Ge5Si4C3 (Pm), +5.4% shear strain between [001] and [010]
functional: rMS-RPBEl
calculated E<sub>g</sub>: 0.0 eV

rhombohedral perovskite lanthanum aluminium oxide, Sr<sub>La</sub>-F<sub>O</sub> associate
functional: DFT (r2SCAN)
binding energy of the complex (positive means attraction) for (F<sub>O</sub>-Sr<sub>La</sub>)<sup>0</sup> formed from F<sub>O</sub><sup>+</sup> + Sr<sub>La</sub><sup>-</sup>: 0.26 eV

urea (CH<sub>4</sub>N<sub>2</sub>O) (P-42<sub>1</sub>m), pressure: 4 GPa
functional: rVV10
effective mass of electrons: 0.72 m0

Pt<sub>4</sub>PdMn<sub>3</sub> (Cmmm)
functional: DFT (r2SCAN)
on-site magnetic moment m_Pd: 0.13 Bohr magnetons

Zn<sub>6</sub>Pd<sub>3</sub>Mg<sub>2</sub> (P-1)
functional: DFT (r2SCAN)
intensity reflection coefficient at 450 nm: 57 %
intensity reflection coefficient at 550 nm: 62 %
intensity reflection coefficient at 633 nm: 68 %
intensity reflection coefficient at 650 nm: 69 %

AuCu<sub>2</sub>Y<sub>6</sub> (Immm)
functional: DFT (r2SCAN)
DOS at the Fermi level (SOC included): 0.82 per eV per atom

CrZnN<sub>2</sub> (I-42d)
functional: DFT (r2SCAN)
number of electrons in occupied 3d states per Zn atom: 9.9
occupied Zn 3d band center relative to the Fermi level: -7.03 eV
number of electrons in occupied 3d states per Cr atom: 4.3
occupied Cr 3d band center relative to the Fermi level: -3.49 eV
number of electrons in occupied 2p states per N atom: 4.4
occupied N 2p band center relative to the Fermi level: -4.35 eV

ZnCaAs (C2/m)
functional: DFT-PBEsol
calculated E<sub>g</sub>: 0.4 eV